[DFT-r2SCAN] alpha-ThSi2-type americium disilicide: interband ε2 at 3 eV = 11, interband ε2 at 5 eV = 11
[DFT-r2SCAN] orthorhombic indium(II) sulfide (No. 58), (100) biaxial strain, ε = +1%: lowest ω_opt(Γ) (< 0 if imaginary) = 42.77 cm-1, average ε∞ = 7.997, direction-averaged n(0) = 2.828
[r2SCAN+rVV10] rhombohedral calcium zirconium borate (No. 148): V/N = 11 A^3/atom
[DFT-HSE06] tetragonal CaGaN (No. 131): formation energy per atom = -0.3 eV/atom
[DD-RSH-CAM] berndtite (stannic sulfide) (No. 164), Sn_i (remark: further charges may be stable): full width at half maximum of the emission band at 300 K for electron capture at charge +3 = 0.30 eV
[r2SCAN+rVV10] tetragonal Ca4Sb2Te (No. 122): minimum Ca–Sb interatomic distance = 3.12 angstrom, minimum Ca–Te interatomic distance = 3.20 angstrom
[DFT-r2SCAN] monoclinic Ba2Mg3In2 (No. 12): Ba 5p electron count per atom (filled states) = 6.0, normalized first moment of the occupied Ba 5p projected density of states about EF = -14.13 eV, In 5s electron count per atom (filled states) = 1.7, normalized first moment of the occupied In 5s projected density of states about EF = -5.38 eV, In 5p electron count per atom (filled states) = 3.5, normalized first moment of the occupied In 5p projected density of states about EF = -1.64 eV
[DFT-PBEsol] tetragonal NpIr2Si2 (No. 129), +1.5% uniaxial deformation along [001] (remark: not the ground state; without LO-TO splitting): maximum zone-center phonon frequency (no LO-TO splitting) = 449 cm-1
[r2SCAN+rVV10] orthorhombic SrAgScTe3 (No. 62): conduction-band density-of-states effective mass = 1.2 m_0, conduction-band effective DOS at 300 K = 3.4e+19 cm^-3, energy separation to the next conduction band = 0.00 eV, effective mass of a hole (m*h) = 0.41 m_0, density-of-states mass md* for holes = 0.53 m_0, NV (300 K) = 9.6e+18 cm^-3
[DFT-r2SCAN] hexagonal Ca2NiCuP2 (No. 187): modulus of rigidity (G) = 51.6 GPa, Young's modulus (Y) = 129 GPa, Poisson's ratio (μ) = 0.25, density = 4.05 g/cm^3, bulk modulus B = 83.7 GPa, elastic anisotropy (universal index) = 0.30
[DFT-PBEsol] LuNiSi (I41md): bulk modulus = 125 GPa
[DFT-r2SCAN] MgCdO2 (R-3m), (10-17) surface, ending in half a plane of Cd over O, from the bulk band edges: surface IP = 4.9 eV
[r2SCAN+U] trigonal Np2AmO6 (No. 164): formation energy per atom = -3.5 eV/atom
[DFT-PBEsol] tetragonal MnFe5Ni (No. 107) (remark: doubtful): average DOS within approximately ±0.4 eV of the Fermi level = 1.135 states/eV per atom, degree of spin polarisation around EF = -2.04 %, maximum site-projected spin moment = 2.348 μB
[DFT-HSE06] hexagonal HfTi3C2 (No. 194), Hf_Ti⁰ (3-fold site), 48-site supercell: average DOS within approximately ±0.4 eV of the Fermi level = 0.404 states/eV per atom
[DFT-HSE06] K2CeAg2S4 (C2/m): calculated smallest valence-to-conduction band separation at the same k-point = 1.66 eV
[DFT-r2SCAN] cubic scandium monobismuthide (No. 221): average DOS within approximately ±0.2 eV of the Fermi level = 1.268 states/eV per atom
[DFT-r2SCAN] monoclinic Ba2Cm(BO3)2Cl (No. 11): V/N = 17 A^3/atom
[DFT-HSE06] triclinic NaPr(SeO4)2 (No. 2), Mg_Pr (remark: 4f levels left out): (+/−) thermodynamic transition level above the valence band edge = 0.77 eV, (+/−) thermodynamic transition level below the conduction band edge = 5.01 eV
[DFT-r2SCAN] monoclinic PbTiV2O8 (No. 9): minimum V–O interatomic distance = 1.65 angstrom, minimum Ti–O interatomic distance = 1.89 angstrom, minimum Pb–O interatomic distance = 2.48 angstrom
[DFT-r2SCAN] tetragonal MgRh4Sn6 (No. 121): Rh 4d electron count per atom (filled states) = 8.5, normalized first moment of the occupied Rh 4d projected density of states about EF = -3.03 eV, Sn 5s electron count per atom (filled states) = 1.4, normalized first moment of the occupied Sn 5s projected density of states about EF = -7.90 eV, Sn 5p electron count per atom (filled states) = 2.6, normalized first moment of the occupied Sn 5p projected density of states about EF = -3.59 eV
[DFT-r2SCAN] monoclinic K3Ac(PO4)2 (No. 11): energy above the convex hull = 0.0 meV/atom, E_coh per atom = 5.37 eV/atom, density = 4.21 g/cm^3, ΔEf with SOC = -2.830 eV/atom
[DFT-HSE06] LaInS2 (P63/mmc): calculated smallest valence-to-conduction band separation at the same k-point = 2.40 eV, calculated energy gap including spin-orbit interaction = 1.94 eV
[DFT-r2SCAN] orthorhombic LaMgRh (No. 62): ρλ along the worst axis = 28.9 ×10⁻¹⁶ Ω m²
[r2SCAN+rVV10 with HSE06 band edges] ruthenium aluminide (110) (Pm-3m)/NaInS2 (10-14) (R-3m), lattice match 2 (remark: this method failed a lab check: a barrier's change between two metals on one substrate): ΦBn = 0.0210 eV, ΦBp = 2.78 eV
[r2SCAN+U+rVV10] orthorhombic Na4AgVCl8 (No. 65): energy above the convex hull = 8 meV/atom, density = 2.68 g/cm^3
[DFT-r2SCAN] rhombohedral La2Pt2Zn15 (No. 166): formation energy per atom = -0.4 eV/atom
[DFT-r2SCAN] monoclinic Cu4ZnHgSn2Se6Te2 (No. 8), -1.5% uniaxial deformation along [010]: maximum first-shell bond length around tin = 2.794 angstrom, mean transverse strain ε_trans = 0.469 %
[DFT-HSE06] cubic barium titanium oxide: single-crystal elastic constant C33 = 321 GPa, single-crystal elastic constant C44 = 138 GPa, single-crystal elastic constant C66 = 138 GPa [experimental value: C44 108 GPa (cubic, single crystal, paraelectric phase)]
[r2SCAN+rVV10] Ga2AsP (001) (P-4m2) [zincblende (100)]/copper(I) bromide (100) (F-43m), lattice match 2: work of separation W_sep = 1.32 J m-2, distance between the closest film and substrate atoms = 2.19 angstrom, dipole-induced energy shift at the interface = 0.42 eV
[r2SCAN+rVV10] monoclinic MgHF3 (No. 11): energy above the convex hull = 54 meV/atom, E_coh per atom = 4.30 eV/atom, density = 2.72 g/cm^3
[DFT-r2SCAN] La3NbO7 (Cmcm) (remark: has imaginary modes; without LO-TO splitting): maximum zone-center phonon frequency (no LO-TO splitting) = 809 cm-1